Simulation summary

Calculations on Mg2In2O5 in R3m with DFT-LDA yield a volume of the unit cell (hexagonal axes) of 345.7 Å³ and a number of formula units Z of 3.
Calculations on BeZnSe2 in R3m with r²SCAN yield a volume of the unit cell (hexagonal axes, Z = 3) of 239.4 Å³ and a volume per atom of 19.95 Å³.
Calculations on Al2AsSb in P-4m2 with GGA-PBE (remark: doubtful) yield a volume of the unit cell of 214.1 Å³ and a number of formula units Z of 2.
With PET-MAD-S 1.6 (machine-learned potential), we obtain for La3IrNi2Pb3 in P-62m a volume of the unit cell of 215.0 Å³ and a number of formula units Z of 1.
With r2SCAN+rVV10, we obtain for SrHf(BO3)2 in R-3 a volume of the unit cell (hexagonal axes, Z = 3) of 359.7 Å³ and a volume per atom of 11.99 Å³.
Calculations on Li2HfMoO6 in R3 with revPBE yield a volume of the unit cell (hexagonal axes) of 362.3 Å³ and a number of formula units Z of 3.
With HSE, we obtain for chalcopyrite lithium indium selenide a volume of the unit cell (Z = 4) of 420.6 Å³.
With GGA-PBEsol, we obtain for CuBSSe in I212121 a volume of the unit cell (Z = 4) of 241.1 Å³.
Calculations on RuCuAl2 in P4/mmm with GGA-PBE yield a volume of the unit cell (Z = 1) of 53.88 Å³ and a volume per atom of 13.47 Å³.
With r²SCAN, we obtain for Ba2AlGe2 in Ibam a volume of the unit cell (20 atoms) of 643.4 Å³ and a volume per atom of 32.17 Å³.
With r²SCAN, we obtain for Ba2SiS4 (barium thiosilicate) in P21/m a volume of the unit cell (14 atoms) of 382.7 Å³ and a volume per atom of 27.34 Å³.
Calculations on AgAlSnSe4 in I-4 with HSE yield a volume of the unit cell (14 atoms) of 387.6 Å³.